Hf4MoIr3 in I4/mmm, #139 | r2SCAN | net magnetic moment 0.00 μB/formula unit
Gd3Y5O12 in P1, #1 | r2SCAN (remark: the magnetic order is undecided) | net magnetic moment 7.0 μB/formula unit